Compound & Space group & Case & Functional & Remark & Static dielectric constant ε$_{0}$ & lab value \\
\hline
Na$_{2}$AsPS$_{4}$ & P1, No. 1 & uniaxial [001] strain of +1% & r²SCAN & - & 7.4 & - \\
calcium titanate-type magnesium aluminium oxide & - & uniaxial [100] strain of +1.5% & GGA-PBEsol & - & 16.0 & unstrained MgAl2O4 (spinel, Fd-3m): static permittivity = 8.4 \\
CaC2-type barium dioxide & - & uniaxial strain ∥ [001]: +1.5%, transverse dimensions constant & GGA-PBEsol & - & 17.0 & unstrained BaO2 (I4/mmm): static permittivity = 10.7 (298 K, at 2 MHz) \\
Rb$_{3}$SbF$_{6}$ & R3, No. 146 & - & r²SCAN & - & 7.8 & - \\
La$_{2}$InAlO$_{6}$ & P2$_{1}$/c, No. 14 & - & r²SCAN & - & 23.2 & - \\
Na$_{2}$RbPS$_{4}$ & I-42m, No. 121 & - & r²SCAN & - & 6.7 & - \\
Li$_{4}$Ba$_{3}$As$_{4}$ & Immm, No. 71 & - & r²SCAN & - & 19.3 & - \\
In$_{2}$TeSe$_{2}$ & I4$_{1}$md, No. 109 & - & r2SCAN and r2SCAN+rVV10 & - & 8.8 & - \\
Ba5Ru2O9Br2 & P63/mmc & - & r2SCAN and HSE06 & - & 12.4 & - \\
SrLaAgTe$_{3}$ & Cmcm, No. 63 & - & r2SCAN and r2SCAN+rVV10 & - & 15.6 & - \\
NaInZrF6 & P312 & - & GGA-PBEsol & - & 12.8 & - \\
BZT (barium zinc tantalum oxide) & - & - & r²SCAN & - & 35.3 & static permittivity = 29 (perovskite, ceramic, at 7 GHz) \\
Na$_{2}$C$_{3}$O$_{2}$ & C2/c, No. 15 & - & r²SCAN & - & 5.4 & - \\
Lu$_{2}$BiAsO$_{8}$ & C2, No. 5 & (001) biaxial strain, ε = +2.4% & r²SCAN & doubtful: the cells may differ in a second way, such as a distortion that only some of them made, so their differences needn't come from the stated change & 16.8 & - \\
K$_{2}$Li$_{2}$TiTe$_{4}$ & C222, No. 21 & - & r2SCAN+D3(BJ)-ATM & doubtful & 10.2 & - \\
BeHgMg$_2$Te$_6$Zn$_2$ & C2 & - & GGA-PBEsol & doubtful & 11.3 & - \\